Simulation summary

Compound  Theory  Structural energy difference relative to the I4/mmm form [meV/atom]
L12 TiAl3  RPA@r2SCAN  32.71